| Formula | Space group | Functional | Result |
|---|---|---|---|
| BiCsGeI6 | P312 | r²SCAN+rVV10 | electron effective mass in the ab plane 2.0 m_e; effective electron mass in the c direction 2.2 m_e |
| CoAg4F7 | P-1 | r²SCAN+U | m_e* at 7° from b 21 m_e; conduction-band effective mass 23° off the bc-plane normal 31 m_e |